DFT results

ordered AgAlTe0.5Se1.5 (space group C2) / DFT-PBEsol / directionally averaged hole effective mass (harmonic mean): 0.283 m₀ / Voigt–Reuss–Hill shear modulus: 17.84 GPa / VRH Young's modulus: 48.54 GPa / maximum phonon frequency at Γ (simulation cell): 348.0 cm^-1 / ΔE_mix vs. I-42d AgAlTe2 and I-42d AgAlSe2: 9.233 meV atom⁻¹ / Poisson's ratio ν_H in the Hill approximation: 0.360
ordered Ta0.8Nb0.2Ru (space group P4/mmm) / DFT-r2SCAN / electric field gradient V_zz at Nb: -1.11 ×10²¹ V/m² / η_Q(Nb): 0.00 / absolute value of eQV_zz/h at the niobium nucleus: 8.60 MHz / highest Nb NQR frequency: 1.43 MHz